DFT results

When Al4 Ga1 In1 P6 (space group #156) is calculated with PET-MAD-S 1.6 (machine-learned potential), the frequency of the lowest Γ-point optical mode (negative values denote imaginary frequencies) is 45.93 cm^-1, the average κL at 300 K is 37.09 W/m-K, the lattice contribution to the thermal conductivity normal to the c axis at 300 K is 46.75 W/m-K, the κL along the c axis at 300 K is 17.77 W/m-K and the isotopically pure lattice thermal conductivity κ_pure at 300 K, averaged over x, y and z is 37.44 W/m-K.
When Ca1 K2 Se2 (space group #164) is calculated with MS0, the directionally averaged hole effective mass (harmonic mean) is 2.633 mₑ.
When chalcopyrite MgSnAs2 is calculated with HISS, the calculated electronic band gap at the HISS level is 1.65 eV and the calculated difference between the lowest direct and fundamental band gaps (E_dir − Eg) in HISS is 0.00 eV.
We ran r2SCAN meta-GGA on Cs2Rb4Au2O (space group I4/mmm) and found that its N(EF) including spin-orbit coupling is 0.67 per eV per atom.
When Al1 Cu1 Pt1 Zr1 (space group #216) is calculated with r2SCAN meta-GGA, the frequency of the lowest Γ-point optical mode (negative values denote imaginary frequencies) is 87.03 cm^-1.
When Cu3 In1 S4 (space group #121) is calculated with r2SCAN meta-GGA, the ħω_p is 3.58 eV, the square root of the mean-square Fermi velocity is 3.50 ×10⁵ m/s, the bulk resistivity × electron mean free path is 15.0 ×10⁻¹⁶ Ω m², the minimum plasma energy ħω_p is 3.42 eV, the highest plasma frequency ωp in any direction is 3.87 eV and the figure of merit ρλ along the optimal transport axis is 13.3 ×10⁻¹⁶ Ω m².
We ran DFT (PBEsol) on ScAuAg (space group P4/mmm) and found that its atomic volume is 18 Å³ per atom.
When Ca2 O5 Pu1 (space group #15) is calculated with r2SCAN shifted to the HSE06 gap, the n (E ∥ c, λ = 589 nm) is 1.94, the RI (589 nm, ⊥ bc plane) is 2.06 and the refractive index at 589 nm for light polarized along b is 2.07.
When PrPtAl (space group Pnma) is calculated with r2SCAN meta-GGA, the dν/dP of the highest-wavenumber mode is 4.6 cm-1/GPa, the Grüneisen constant of the highest-frequency vibration is 1.81, the γ_min for phonon modes with ω ≥ 50 cm-1 is 1.1 and the K0 is 106 GPa.
When As1 Sc3 Se2 (space group #71) is calculated with r2SCAN meta-GGA (remark: without LO-TO splitting), the ω_max(Γ) is 265 cm^-1.
We ran EV93 on Cu2 Ge1 Hg1 S3 Se1 (space group #8) and found that its directionally averaged hole effective mass (harmonic mean) is 0.438 mₑ.
We ran r2SCAN meta-GGA on CaAgGeSi2 (space group I4mm) and found that its DOS near EF (about ±0.2 eV) is 0.209 states/eV per atom, its intraband plasma frequency ωp (isotropic average) is 5.571 eV, its basal-plane Drude plasma energy ħω_p is 6.607 eV, its c-axis Drude plasma frequency is 2.408 eV, its mean ρ0 × λ over crystal directions is 17.98 10⁻¹⁶ Ω m² and its in-plane ρλ product is 13.14 10⁻¹⁶ Ω m².
We ran r2SCAN meta-GGA on Au3 Ca3 Si1 (space group #12) and found that its ħω_p is 3.33 eV, its square root of the mean-square Fermi velocity is 4.86 ×10⁵ m/s, its bulk resistivity × electron mean free path is 23.1 ×10⁻¹⁶ Ω m², its minimum plasma energy ħω_p is 1.85 eV, its highest plasma frequency ωp in any direction is 3.97 eV and its figure of merit ρλ along the optimal transport axis is 15.5 ×10⁻¹⁶ Ω m².
We ran HSE06 + SOC on conduction-band electrons in Mg3 Se4 Zn1 (space group #215) and found that its largest ratio of power factor to scattering time at 300 K is 1.8 ×10¹⁰ W/(m K² s), its largest ratio of power factor to scattering time at 600 K is 4.9 ×10¹⁰ W/(m K² s) and its largest ratio of power factor to scattering time at 900 K is 8.7 ×10¹⁰ W/(m K² s).
We ran r2SCAN shifted to the HSE06 gap on Cd1 S2 Zn1 (space group #26) and found that its n(0) is 2.28, its electronic dielectric constant is 5.22, its real part of the complex refractive index at 589 nm is 2.41, its long-wavelength refractive-index anisotropy is 0.027, its birefringence at a wavelength of 589 nm is 0.028 and its E_onset (direct absorption, α = 1/μm) is 2.70 eV.
When C10H10Br4MnN2 (space group C2/c) is calculated with r2SCAN+rVV10, the vibrational Helmholtz free energy at 50 K is 189 meV per atom, the vibrational Helmholtz free energy at 100 K is 187 meV per atom, the vibrational Helmholtz free energy at 200 K is 178 meV per atom, the vibrational Helmholtz free energy at 298 K is 165 meV per atom, the vibrational Helmholtz free energy at 600 K is 103 meV per atom and the vibrational Helmholtz free energy at 1000 K is -19 meV per atom.
When Ba2La2Zn13 (space group I4/mmm) is calculated with r2SCAN+rVV10, the shear modulus G is 20 GPa and the modulus of elasticity is 52 GPa.
We ran r2SCAN meta-GGA on La3 Mn2 N6 (space group #139) and found that its B0 is 160 GPa.
We ran r2SCAN meta-GGA on In5S7 (space group C2/m) and found that its atomic volume is 23 Å³ per atom.
We ran r2SCAN meta-GGA on Cu3VTeS3 (space group R3m) (at 300 K) and found that its wavenumber below which vibrational modes carry 50% of the heat current is 43 cm^-1 and its wavenumber below which vibrational modes carry 90% of the heat current is 67 cm^-1.
We ran PET-OMat-S (machine-learned potential) on Ag2 Hg1 S2 Se2 Si1 (space group #5) and found that its frequency of the lowest Γ-point optical mode (negative values denote imaginary frequencies) is 21.15 cm^-1.
We ran r2SCAN meta-GGA on La2NiRhSn4 (space group Amm2) and found that its ħω_p is 3.94 eV, its square root of the mean-square Fermi velocity is 5.55 ×10⁵ m/s, its bulk resistivity × electron mean free path is 18.6 ×10⁻¹⁶ Ω m², its minimum plasma energy ħω_p is 2.61 eV, its highest plasma frequency ωp in any direction is 4.55 eV and its figure of merit ρλ along the optimal transport axis is 13.3 ×10⁻¹⁶ Ω m².
We ran r2SCAN+U on Ca2Fe3Sb(PO4)6 (space group R3) and found that its atomic volume is 13 Å³ per atom.
We ran r2SCAN meta-GGA on Ir6 Nb1 V1 (space group #187) (remark: metallic, and in good metals electrons carry most of the heat) and found that its B/G ratio is 1.72, its longitudinal acoustic velocity is 5.68 km s⁻¹, its transverse wave speed cT is 3.25 km s⁻¹, its mean sound speed is 3.61 km s⁻¹, its Debye temperature (ΘD) is 443 K and its minimum lattice thermal conductivity is 1.1 W/m-K.